DFT results

ScCoH6 (C2/c) by PBEsol, harmonic → ratio of the lowest phonon gap's upper edge to its lower (1 if there is no gap) by PBEsol 1.11, zero-point energy by PBEsol 164.5 meV per atom, vibrational entropy at 298 K by PBEsol 84.0 J/(mol K), harmonic heat capacity at 298 K by PBEsol 87.2 J/(mol K)
ThNi3Zn2 intermetallic (Cmmm, #65), element: Zn by PBEsol, harmonic → ratio of the lowest phonon gap's upper edge to its lower (1 if there is no gap) by PBEsol 1, zero-point energy by PBEsol 28.5 meV per atom, vibrational entropy at 298 K by PBEsol 211.8 J/(mol K), harmonic heat capacity at 298 K by PBEsol 142.2 J/(mol K), mean frequency of Zn's vibrations by PBEsol 173 cm⁻¹, root-mean-square displacement of Zn along one axis at 298 K by PBEsol 0.078 Å
BiGaO3 (bismuth gallium oxide) (Cm, #8) by PBEsol, harmonic → ratio of the lowest phonon gap's upper edge to its lower (1 if there is no gap) by PBEsol 1, zero-point energy by PBEsol 57.1 meV per atom, vibrational entropy at 298 K by PBEsol 121.5 J/(mol K)
Rb4BaBi2 (R3m), element: Ba by PBEsol, harmonic → ratio of the lowest phonon gap's upper edge to its lower (1 if there is no gap) by PBEsol 1, zero-point energy by PBEsol 10.6 meV per atom, vibrational entropy at 298 K by PBEsol 422.8 J/(mol K), harmonic heat capacity at 298 K by PBEsol 173.6 J/(mol K), mean frequency of Ba's vibrations by PBEsol 57 cm⁻¹, root-mean-square displacement of Ba along one axis at 298 K by PBEsol 0.194 Å
HgO (mercury oxide) (C2/c, #15) by PBEsol, harmonic → ratio of the lowest phonon gap's upper edge to its lower (1 if there is no gap) by PBEsol 1.36, zero-point energy by PBEsol 42.7 meV per atom, vibrational entropy at 298 K by PBEsol 73.4 J/(mol K), harmonic heat capacity at 298 K by PBEsol 42.8 J/(mol K); vs lab value: HgO (Pnma): standard entropy = 70.25 J/(mol K) (298 K); HgO (red orthorhombic, Pnma): heat capacity = 44.06 J/(mol K) (single crystal, 298 K)
MgPd2Al intermetallic (Fm-3m, #225), element: Pd by PBEsol, harmonic → ratio of the lowest phonon gap's upper edge to its lower (1 if there is no gap) by PBEsol 1.51, zero-point energy by PBEsol 34.9 meV per atom, vibrational entropy at 298 K by PBEsol 126.4 J/(mol K), harmonic heat capacity at 298 K by PBEsol 92.0 J/(mol K), mean frequency of Pd's vibrations by PBEsol 113 cm⁻¹, root-mean-square displacement of Pd along one axis at 298 K by PBEsol 0.085 Å
Be2As2O7 (Pm) by PBEsol, harmonic → ratio of the lowest phonon gap's upper edge to its lower (1 if there is no gap) by PBEsol 1.03, zero-point energy by PBEsol 90.9 meV per atom, vibrational entropy at 298 K by PBEsol 150 J/(mol K)
Li4(O2)F3 (R-3m) by PBEsol, harmonic → ratio of the lowest phonon gap's upper edge to its lower (1 if there is no gap) by PBEsol 1.74, zero-point energy by PBEsol 62.4 meV per atom, vibrational entropy at 298 K by PBEsol 168.3 J/(mol K)